We ran r²SCAN on Ag₂HgGeSe₃S (space group Cm, monoclinic) (carriers: holes, per-atom: 0.05) and found that its r2SCAN superconducting transition temperature at a doping of 0.05 holes per atom is 0.7 K, its Tc (anisotropic, r2SCAN, 0.05 holes/atom) is 0.8 K, its r2SCAN electron-phonon coupling constant λ at a doping of 0.05 holes per atom is 0.52 and its r2SCAN ωln for hole doping of 0.05 per atom is 5.1 meV.